Computed values

Q: What does r2SCAN give for MgAgGa2 (space group C2/c)?
A: The minimum Ga–Ga interatomic distance is 2.56 angstrom, the distance between the nearest silver and gallium atoms is 2.68 angstrom and the distance between the nearest magnesium and silver atoms is 2.86 angstrom.

Task: estimate the r2SCAN result for YZn2Ge (space group P4/mmm).
Answer: Y 4d projected DOS at the Fermi level (states/eV per Y atom) 0.50, Zn 3d projected DOS at the Fermi level (states/eV per Zn atom) 0.006, Ge 4s projected DOS at the Fermi level (states/eV per Ge atom) 0.018 and Ge 4p projected DOS at the Fermi level (states/eV per Ge atom) 0.18

Q: What does HSE06 give for a (001)-oriented surface of lutetium tantalum oxide (LuTa₃O₉) (space group No. 11) (outermost layer 2 O, subsurface Lu, from the bulk band edges)?
A: The surface EA is 3.25 eV.

Task: estimate the r²SCAN+U result for Cr3 Ni1 O24 P6 (space group No. 1).
Answer: density of states at the Fermi level 0.19 per eV per atom

Task: estimate the EAM (force field) result for CoPdNi2 (space group R3m) (-1.2% biaxial strain in the (0001) plane).
Answer: lowest Γ-point phonon frequency excluding acoustic modes (imaginary reported as negative) 69.19 1/cm

Q: What does HSE06 give for Ca1 O8 P2 Sn1 Sr1 (space group No. 11)?
A: The calculated band-gap energy is 5.60 eV.

Q: What does HSE06 give for a substitutional Cl impurity at the O site in cuprite (Cu₂O) (remark: the host may rearrange around Cl_O(-1))?
A: The metastable acceptor ionization energy (-1/0) is 1.14 eV and the metastable E_CBM - E(-1/0) is 0.89 eV.

Q: What does r2SCAN give for barium vanadium oxide (Ba₈V₇O₂₂) (space group No. 166)?
A: The site magnetic moment (max.) is 1.66 μB, the saturation magnetization is 0.02 T and the energetic preference for ferromagnetism over the lowest-lying alternative ordering is -3 meV per magnetic atom.

Task: estimate the HSE06 result for strontium iridium nitride (Sr₂IrN) (space group No. 123).
Answer: calculated band-gap energy 0.00 eV

Task: estimate the HSE06 result for As2 Cd1 P2 Sn2 Zn1 (space group No. 5).
Answer: calculated Eg (direct) 0.883 eV

Q: What does r2SCAN give for hafnium palladium telluride (HfPd₆Te) (space group No. 123)?
A: The avg. Bader vol. (Hf) is 12.2 Å3, the avg. Bader vol. (Pd) is 16.4 Å3 and the avg. Bader vol. (Te) is 20.1 Å3.

Q: What does r2SCAN give for the (001) surface of Mg4NiPt3 (space group I4/mmm) (ending in half a plane of Pt over 2 Mg)?
A: The directionally averaged tensile surface stress is 1.2 N/m.

Q: What does r2SCAN give for the vanadium 2p core state in magnesium vanadium oxide (MgV₂O₅) (space group No. 63) (reference: vanadium, in space group 229)?
A: The initial-state BE shift is 1.23 eV.

Task: estimate the r²SCAN+U result for chromium fluoride (CrF₃) (space group No. 62).
Answer: me* (DOS) 7.8 m_0, conduction-band effective DOS at 300 K 5.4e+20 per cm³, gap to the next-higher conduction band in the same spin channel 0.00 eV, mh* 10 m_0, hole DOS mass mdh 13 m_0 and effective valence band density of states (300 K) 1.1e+21 per cm³

Task: estimate the r²SCAN+rVV10 result for Ge1 Ni1 S3 (space group No. 162).
Answer: enthalpy of formation -0.34 eV atom⁻¹

Q: What does RPA@r²SCAN give for titanium niobium platinum silicide (TiNbPtSi₃) (space group No. 38) (remark: doubtful: it includes the strain energy of another functional's geometry)?
A: The enthalpy of formation is -0.44 eV atom⁻¹.

Q: What does r2SCAN give for Y₄Mg₃Ru₂ intermetallic (space group No. 10)?
A: The C46 is -4.5 GPa.

Task: estimate the r2SCAN result for barium copper germanide (BaCu₂Ge) (space group No. 194).
Answer: C11 135 GPa, C12 52.9 GPa, C13 20.6 GPa, C33 94.4 GPa and C44 10.0 GPa

Task: estimate the r2SCAN result for Al2InGa2As5 (space group Cm) (-2.4% biaxial strain in the (010) plane).
Answer: strain energy 13.30 meV/atom and mean biaxial stress (tension positive) -3.793 GPa

Q: What does r2SCAN give for Ag1 O4 S1 (space group No. 62)?
A: The mean Bader charge on silver atoms is 1.18 e, the mean Bader charge on sulfur atoms is 4.05 e and the mean Bader charge on oxygen atoms is -1.31 e.

Task: estimate the r²SCAN+U result for nickel platinum oxide (NiPtO₄) (space group No. 65) (calculated at 600 K).
Answer: lattice thermal conductivity along the a axis 9.9 W/mK, lattice thermal conductivity along [010] 5.6 W/mK and phonon thermal conductivity parallel to c 30 W/mK

Q: What does r²SCAN+rVV10 give for Eu2SeBr2 (space group P-3m1)?
A: The volume is 32.1 A^3/atom.

Q: What does PBEsol give for GeZrF6 (space group Cmme) (remark: doubtful)?
A: The harmonic average of the effective mass of holes over crystal directions is 1.278 m_0.

Q: What does r²SCAN with spin–orbit coupling give for Ca1 Ge1 Se2 (space group No. 6) (remark: The undoped crystal's own electrons and holes change the coefficient by 10 μV/K or more up to 10¹⁸ per cm³ at 900 K, and the second set's often at heavier doping and lower temperature too. Those values hang on the gap, and on giving electrons and holes the same relaxation time. r2SCAN usually makes a gap too narrow. HSE06 gives these bands a gap of 1.05 eV)?
A: The intrinsic thermopower at 600 K with a scattering rate proportional to the density of states is -132 uV/K and the intrinsic thermopower at 900 K with a scattering rate proportional to the density of states is -192 uV/K.

Task: estimate the r2SCAN result for a (121)-oriented surface of Sr₃Cd₄Sn₄ intermetallic (space group No. 71).
Answer: r²SCAN adsorption energy E_ads of molecularly adsorbed NH₃ -0.84 eV

Task: estimate the r²SCAN+U result for vanadium oxide (V₂O₃) (space group No. 45).
Answer: root-mean-square displacement of V along one axis at 298 K 0.059 angstrom and root-mean-square displacement of O along one axis at 298 K 0.068 angstrom

Q: What does r2SCAN give for Ca2RuAl3 (space group P63/mmc)?
A: The Ca 3d projected DOS at the Fermi level (states/eV per Ca atom) is 0.42, the Ru 4d projected DOS at the Fermi level (states/eV per Ru atom) is 0.97 and the Al 3p projected DOS at the Fermi level (states/eV per Al atom) is 0.54.

Q: What does HISS give for AgAlGeO4 (space group I-4)?
A: The calculated Eg (direct) is 4.859 eV.

Q: What does r2SCAN give for platinum titanium selenide (PtTi₃Se₆) (space group No. 148)?
A: The plasma energy ħω_p is 2.07 eV, the vF,rms is 3.16 ×10⁵ m/s, the figure of merit ρ0λ is 38.6 ×10⁻¹⁶ Ω m², the minimum plasma frequency is 1.95 eV, the maximum plasma frequency is 2.12 eV and the ρ0λ along the best axis is 37.8 ×10⁻¹⁶ Ω m².

Q: What does r2SCAN give for TaNiIrGa intermetallic (space group No. 119)?
A: The (Vxx − Vyy)/Vzz at the Ta site is 0.00, the principal EFG component Vzz at the Ni site is -4.88 ×10²¹ V/m² and the (Vxx − Vyy)/Vzz at the Ni site is 0.00.

Q: What does r²SCAN+rVV10 with HSE06 band edges give for interstitial As in K3Ag3As2 (space group R-3m) (in the growth that favours it most)?
A: The defect formation energy at mid-gap is 1.89 eV.

Q: What does r²SCAN+U give for Ni1 O10 Ta2 Te2 (space group No. 2)?
A: The √⟨u_a²⟩ of Te at 298 K is 0.071 angstrom, the Te rms displacement from equilibrium along b, ⟨u_b²⟩^(1/2), at 298 K is 0.076 angstrom, the rms thermal displacement of Te atoms parallel to c at 298 K is 0.071 angstrom, the √⟨u_a²⟩ of O at 298 K is 0.087 angstrom, the O rms displacement from equilibrium along b, ⟨u_b²⟩^(1/2), at 298 K is 0.086 angstrom and the rms thermal displacement of O atoms parallel to c at 298 K is 0.086 angstrom.